Computed values

According to r2SCAN+rVV10, GaSiS3 in P-31m has a single-layer electron affinity of 4.29 eV, a monolayer thickness excluding van der Waals radii of 3.15 Å, a layer strain upon isolation from the bulk of 0.0 %, a basal spacing of the crystal of 6.44 Å and a closest interlayer contact distance of 3.75 Å.
At the r2SCAN+rVV10 level, LiTl3S2 in C2/m shows a single-layer electron affinity of 2.87 eV, a monolayer thickness excluding van der Waals radii of 5.86 Å, a basal spacing of the crystal of 8.22 Å and a closest interlayer contact distance of 3.56 Å.
According to r2SCAN+rVV10, MgAs2Te4 in R-3m has a single-layer electron affinity of 4.12 eV, a monolayer thickness excluding van der Waals radii of 10.27 Å, a layer strain upon isolation from the bulk of -0.3 %, a basal spacing of the crystal of 13.38 Å and a closest interlayer contact distance of 3.93 Å.